{"formula": "CuMo", "sg": "#123", "xc": "MACE-MPA-0 (machine-learned potential)", "cell volume (Z = 1) [Å³]": 27.80}
{"formula": "SnBeGe2P4", "sg": "#82", "xc": "DFT (r2SCAN)", "volume of the conventional unit cell [Å³]": 330.8, "number of formula units Z": 2, "volume per atom [Å³]": 20.67}
{"formula": "Ti2MoAl", "sg": "P4/mmm", "xc": "DFT-PBEsol", "unit cell volume (4 atoms) [Å³]": 62.66, "volume per atom [Å³]": 15.67}
{"formula": "Sn3NbS4Se4", "sg": "#6", "xc": "PBE+D3(BJ)", "unit cell volume [Å³]": 287.5, "number of formula units Z": 1, "volume per atom [Å³]": 23.96}
{"formula": "KAuBr4", "sg": "P21/c", "xc": "r2SCAN+rVV10", "volume of the conventional unit cell (24 atoms) [Å³]": 750.0}
{"formula": "zinc-blende NbN", "sg": "F-43m", "xc": "DFT (r2SCAN)", "conventional cell volume (8 atoms) [Å³]": 107.2}
{"formula": "InSn3O", "sg": "#221", "xc": "hybrid DFT (HSE06)", "cell volume [Å³]": 114.7, "number of formula units Z": 1}
{"formula": "mercury(I) tungstate", "sg": "#7", "xc": "r2SCAN+U", "volume of the conventional unit cell (14 atoms) [Å³]": 222.0}
{"formula": "Cd2SSe", "sg": "#115", "xc": "DFT (LDA)", "volume of the unit cell [Å³]": 101.3, "number of formula units Z": 1}
{"formula": "Pt8Mg", "sg": "#139", "xc": "EAM (force field)", "unit-cell volume (Z = 2) [Å³]": 275.5}
{"formula": "K6OSI2", "sg": "#225", "xc": "PBEsol+D3(BJ)", "conventional cell volume (Z = 4) [Å³]": 1283}
{"formula": "potassium tellurate(IV)", "sg": "#147", "xc": "r2SCANh", "unit-cell volume [Å³]": 240.1, "number of atoms in the cell": 12, "volume per atom [Å³]": 20.01}
{"formula": "PbBaGe2", "sg": "#12", "xc": "DFT (r2SCAN)", "conventional cell volume (24 atoms) [Å³]": 684.6}
{"formula": "LiCaBi", "sg": "F-43m", "xc": "revPBE", "unit cell volume [Å³]": 393.1, "number of atoms in the cell": 12, "volume per atom [Å³]": 32.76}
{"formula": "Zn2SnGeS6", "sg": "R3", "xc": "HSE06+D3", "volume of the conventional unit cell (hexagonal axes) [Å³]": 609.6, "number of formula units Z": 3}
{"formula": "trizinc bis(orthophosphate)", "sg": "#15", "xc": "r2SCAN+rVV10", "conventional cell volume [Å³]": 605.3, "number of atoms in the cell": 52}
{"formula": "CuLaSrS3", "sg": "#63", "xc": "DFT-PBEsol", "cell volume V (Z = 4) [Å³]": 547.8}
{"formula": "Ga2AuCuS4", "sg": "#82", "xc": "DFT (r2SCAN)", "unit cell volume [Å³]": 317.3, "number of atoms in the cell": 16}
{"formula": "MgFe2B2", "sg": "I4/mmm", "xc": "DFT-PBEsol", "volume of the unit cell [Å³]": 97.60, "number of formula units Z": 2}
{"formula": "Mo6SnSi", "sg": "P4/mmm", "xc": "DFT-PBEsol", "conventional cell volume (8 atoms) [Å³]": 123.3}
{"formula": "KOs2O6", "sg": "Fd-3m", "xc": "MS2", "volume of the conventional unit cell (72 atoms) [Å³]": 1028, "volume per atom [Å³]": 14.28}
{"formula": "CdZn4Sc6Si", "sg": "#65", "xc": "r2SCAN+D3(BJ)", "cell volume (24 atoms) [Å³]": 442.2}
{"formula": "PdTe2", "sg": "P-3m1", "xc": "PBE+D3(BJ)", "unit cell volume [Å³]": 71.48, "number of atoms in the cell": 3}
{"formula": "silicon dioxide", "sg": "#8", "xc": "DFT (r2SCAN)", "volume of the conventional unit cell [Å³]": 1353, "number of formula units Z": 24}
{"formula": "TaPb2Tl3S6", "sg": "#12", "xc": "r2SCAN+rVV10", "unit cell volume (24 atoms) [Å³]": 611.0}
{"formula": "AlGaP2", "sg": "#160", "xc": "PET-OMAD-S (machine-learned potential)", "unit cell volume (hexagonal axes) [Å³]": 243.5, "number of formula units Z": 3}
{"formula": "Y3SbO7", "sg": "P-1", "xc": "DFT (r2SCAN)", "conventional cell volume (22 atoms) [Å³]": 291.5}
{"formula": "Y2MnBBi", "sg": "C2/m", "xc": "r2SCAN+rVV10", "volume of the conventional unit cell [Å³]": 844.0, "number of atoms in the cell": 40}
{"formula": "Ba2MgCu", "sg": "R3m", "xc": "HISS", "cell volume (hexagonal axes, Z = 3) [Å³]": 522.8}
{"formula": "Lu4Sr3O9", "sg": "#155", "xc": "MACE-MPA-0+D3(BJ) (machine-learned potential)", "unit cell volume (hexagonal axes) [Å³]": 727.3, "number of formula units Z": 3}
{"formula": "MoSmO4Cl", "sg": "#12", "xc": "hybrid DFT (HSE06)", "cell volume V [Å³]": 508.2, "number of atoms in the cell": 28}
{"formula": "Zn3Hg3Se2Te4", "sg": "P3m1", "xc": "PET-MAD-S 1.6 (machine-learned potential)", "volume of the conventional unit cell [Å³]": 358.6, "number of formula units Z": 1, "volume per atom [Å³]": 29.88}